r²SCAN run on CuAu-type NiPt, Ti_Pt, 1 in 16 finished: near-Fermi-level density of states (DOS, window half-width ≈ 0.4 eV) = 0.959 states/eV per atom, electron spin polarization in an energy window around EF = -55.50 %, total magnetization of the cell = 17.7 μ_B, maximum spin magnetic moment on a single atom = 0.929 μ_B
r2SCAN+rVV10 run on orthorhombic Si₂CGe (space group Pmm2, No. 25) finished: near-Fermi-level density of states (DOS, window half-width ≈ 0.4 eV) = 0.091 states/eV per atom
HSE06 run on hexagonal niobium diboride (space group P6₃/mmc, No. 194), on the lattice of WB2 finished: near-Fermi-level density of states (DOS, window half-width ≈ 0.4 eV) = 0.098 states/eV per atom, elastic modulus C13 = 241.2 GPa, elastic modulus C33 = 826.8 GPa, elastic modulus C44 = 312.5 GPa
GGA-PBEsol run on Ba2AgIn7 (space group P-4m2), neutral In vacancy (site 3 of 5), 30-atom cell finished: near-Fermi-level density of states (DOS, window half-width ≈ 0.4 eV) = 0.406 states/eV per atom
r2SCAN+D3(BJ) run on trigonal Hf₂Zr₂NbS₁₀ (space group P3m1, No. 156) finished: near-Fermi-level density of states (DOS, window half-width ≈ 0.4 eV) = 0.191 states/eV per atom
HSE06 run on hexagonal TiCoSi (space group P6̄2m, No. 189), Ag_Ti, 1 in 9 (remark: doubtful: the average over energy may be far from the value at the Fermi level itself, and can even change the other way) finished: near-Fermi-level density of states (DOS, window half-width ≈ 0.4 eV) = 0.351 states/eV per atom
HSE06 run on trigonal hafnium diboride (space group P3̄m1, No. 164), Sn_Hf, 1 in 18 finished: near-Fermi-level density of states (DOS, window half-width ≈ 0.4 eV) = 0.098 states/eV per atom
r²SCAN run on hexagonal BaMo₃Se₃ (space group P6₃/m, No. 176) finished: near-Fermi-level density of states (DOS, window half-width ≈ 0.4 eV) = 0.408 states/eV per atom